r²SCAN run on RbPb2F7 [#65] finished: imaginary part of the dielectric constant due to interband transitions at 3 eV = 0.14, imaginary part of the dielectric constant due to interband transitions at 5 eV = 1.7